Calculated properties

* Ti6CoNi5 [C2/m, #12]: r2SCAN meta-GGA magnetic moment 0.2 μB/atom
* CrSiSe3 [R-3, #148]: r2SCAN+rVV10 electron density of states mass 3.9 m_e, effective density of conduction states at 300 K 1.9e+20 per cm³, distance to the next conduction band of its spin 0.24 eV, hole mass 0.76 m_e, hole density of states mass 2.4 m_e, effective density of valence states at 300 K 9.3e+19 per cm³
* LuNbO4 [P2/c, #13]: r2SCAN meta-GGA mean Bader basin volume (Lu) 11.3 Å³, mean Bader basin volume (Nb) 9.3 Å³, mean Bader basin volume (O) 12.5 Å³
* La2Ag3Au [Pmm2]: r2SCAN meta-GGA elastic constant (C11) 63.0 GPa, elastic constant (C12) 46.2 GPa, elastic constant (C13) 45.4 GPa, elastic constant (C22) 113 GPa, elastic constant (C23) 86.4 GPa, elastic constant (C33) 113 GPa
* Rb3SbSe4 [Pnma, #62]: r2SCAN+rVV10 field gradient Vzz (Sb) -3.50 ×10²¹ V/m², field gradient's asymmetry (Sb) 0.87, quadrupole coupling size (Sb) 45.9 MHz, highest NQR line (Sb) 12.4 MHz
* K3Sr2NpSe6 [C2/m, #12]: r2SCAN+rVV10 nearest neighbours (Np–Se) 2.78 Å, nearest neighbours (Sr–Se) 3.09 Å, nearest neighbours (K–Se) 3.23 Å
* RbPrSeS [R3m, #160]: r2SCAN+rVV10 shifted to the HSE06 gap (remark: 4f levels left out) onset of direct absorption at 1 per μm 3.33 eV, calculated onset above band gap 0.52 eV, onset of direct absorption at 10 per μm 3.46 eV, direct absorption at 589 nm 0.00 per μm, efficiency of an ideal solar cell 0.5 μm thick by direct absorption 1.7 %
* V3Co20B6 [Fm-3m, #225]: r2SCAN meta-GGA mean Bader basin volume (V) 9.3 Å³, mean Bader basin volume (Co) 10.4 Å³, mean Bader basin volume (B) 7.4 Å³
* Sr2MgBiP [Cmc21, #36]: r2SCAN+SOC (remark: The undoped crystal's own electrons and holes change the coefficient by 10 μV/K or more up to 10¹⁸ per cm³ at 900 K, and the second set's often at heavier doping and lower temperature too. Those values hang on the gap, and on giving electrons and holes the same relaxation time. r2SCAN usually makes a gap too narrow. HSE06 gives these bands a gap of 0.95 eV) undoped conductivity over relaxation time (600 K) 0.0013 ×10¹⁸ per Ω m s, undoped conductivity over relaxation time (900 K) 0.031 ×10¹⁸ per Ω m s
* NaMnSn2Cl8 [P2/m], 119Sn Mössbauer spectrum: r2SCAN+rVV10 isomer shift against CaSnO3 or SnO2 (Sn) 3.75 mm/s, quadrupole splitting (Sn) -0.31 mm/s, field gradient Vzz (Sn) 3.40 ×10²¹ V/m², field gradient's asymmetry (Sn) 0.72
* Sr2AgO2I [R-3m, #166], using the Sr2AgO2Br cell parameters: DD-r2SCANH calculated smallest direct gap 4.928 eV, median energy of the optical transitions 9.349 eV
* LaCuAgSi2 [I-4m2, #119]: r2SCAN meta-GGA volume 18 Å³/atom
* Sr2(CN2)Cl2 [C2/m, #12], Vac_Sr, Δμ at the growth limit of lowest defect ΔHf: r2SCAN with HSE06 band edges formation energy with Fermi level in mid gap 3.71 eV
* NaNi4H8 [I-4m2, #119]: r2SCAN meta-GGA volume 8 Å³/atom
* CeZr6Sn16TcO48 [P3, #143]: r2SCAN meta-GGA (remark: the magnetic order is undecided) largest atomic moment 1.73 μB, magnetisation 0.04 T, lead of parallel spins over the best other order 0.0 meV per magnetic atom
* zinc-blende InP [F-43m], N on P's site next to Sn on In's site: HSE06 hybrid DFT net spin moment (charge +1) 0 μB, net spin moment (charge 0) 1 μB
* In2Al2P3As [R3m], +3% biaxial strain in the (0001) plane: DFT-LDA lowest optical phonon at the zone centre (negative if imaginary) 42.19 cm⁻¹
* LiNi2P2 [I4/mmm, #139], +4.5% isotropic strain within the (001) plane: HSE06 hybrid DFT lowest optical phonon at the zone centre (negative if imaginary) 116.2 cm⁻¹
* VTe4 [P4/nbm, #125]: r2SCAN+rVV10 magnetic moment 0.0 μB/atom
* Hf2SnC [R3m, #160], 119Sn Mössbauer spectroscopy: r2SCAN meta-GGA isomer shift against CaSnO3 or SnO2 (Sn) 2.05 mm/s, quadrupole splitting (Sn) 2.38 mm/s, field gradient Vzz (Sn) -28.7 ×10²¹ V/m², field gradient's asymmetry (Sn) 0.00
* Sc5InGa3 [P63/mcm, #193]: r2SCAN meta-GGA quadrupole coupling size (Ga) 22.8 MHz, highest NQR line (Ga) 11.4 MHz
* LiSc2Cl6 [R3, #146]: r2SCAN meta-GGA hole mass (in the ab plane) 6.3 m_e, hole mass (along c) 1.4 m_e
* NaLi2PbF8 [P2/m, #10]: r2SCAN meta-GGA net spin moment (with spin-orbit coupling) 1.00 μB per formula unit
* TiSnPt2Se8 [Cm, #8], two-dimensional crystal, 2-layer stack: rVV10 cleavage energy 0.4 J/m2
* CaMg2As2 [P-3m1]: HSE06 hybrid DFT Young's modulus 95 GPa, shear modulus 39 GPa, bulk modulus 54 GPa, universal index of elastic anisotropy 0.040
* K3MgIn3Cl8 [R-3m, #166]: r2SCAN+rVV10 field gradient Vzz (K) 1.54 ×10²¹ V/m², field gradient's asymmetry (K) 0.52, quadrupole coupling size (K) 2.25 MHz, highest NQR line (K) 1.17 MHz, field gradient Vzz (Mg) -0.025 ×10²¹ V/m², field gradient's asymmetry (Mg) 0.00
* C12H13NO2 [P21]: r2SCAN+rVV10 elastic constant (C44) 5.5 GPa, elastic constant (C55) 6.5 GPa, elastic constant (C66) 6.5 GPa, elastic constant (C15) -0.3 GPa, elastic constant (C25) -0.9 GPa, elastic constant (C35) -1.0 GPa
* VCoSi on a 3C-SiC (110) substrate: r2SCAN with HSE06 band edges (remark: this method failed its lab check) electron barrier 0.38 eV, hole barrier 1.84 eV
* SrMgAgZn [R3m, #160]: AM05 volume 25 Å³/atom
* antifluorite Mg2Pb: DFT-LDA bulk modulus 42 GPa [lab value: bulk modulus = 38.6 GPa (Voigt average from measured stiffnesses)]
* Hf3GeN [Cmcm, #63]: r2SCAN meta-GGA quadrupole coupling size (N) 0.747 MHz, highest NQR line (N) 0.731 MHz
* LiN3 [C2/m, #12]: r2SCAN, at 300 K with vibrations volume 11 Å³/atom